* O4RuTa [I4_1md]: r2SCAN meta-GGA E(lowest non-altermagnetic order) − E(lowest altermagnetic order) -13.6 meV per magnetic atom